Compound & Space group & Case & Theory & Cubic forces at classical thermal displacements percent of harmonic & Four phonon percent of heat carrying phonons scattering & Tunnelling percent of conductivity \\
\hline
SrSi$_{7}$N$_{10}$ & Pc, no. 7 & T = 600 K & r2SCAN meta-GGA & 16 & 12 & 40 \\